CoHgCsF₆ (I4̄m2), transition: Néel by PBE force theorem => force-theorem Weiss temperature -261 K, force-theorem magnon bandwidth 41 meV, magnon velocity from the magnetic force theorem 26.1 km/s
PtS2 (P-3m1), sheet, 2 layers by HSE06 hybrid DFT => calculated minimum direct band gap 1.924 eV
epsilon-InSe, two-dimensional structure, number of layers: 2 by PBE+D3(BJ) => cleavage energy E_cl 0.31 J m⁻²
Na2Pb5Sn (P4/mmm) by PBEsol with the coupling to phonons => linear specific heat coefficient 22.06 mJ/(mol K²)